Computed values

| Crystal | Space group | Case | Theory | Average phonon linewidth-to-frequency ratio at 300 K from the Boltzmann transport equation with a machine-learned interatomic potential [%] |
|---|---|---|---|---|
| Tl₃AsSe₃ | No. 198 | temperature: 300 | Boltzmann equation in PET-MAD, on a structure that the potential relaxed and DFT didn't | 8.74 |